- Ga₄Sb₂SnTe (space group I4̄2m): r2SCAN+rVV10 elongation of the Wulff shape 1.03, flatness of the Wulff polyhedron 1, Wulff area fraction of the main facet family 34 %, ⟨γ⟩_Wulff 0.69 J/m2, 5 nm particle formation energy -0.030 eV/atom, sphericity of the equilibrium crystal shape 0.96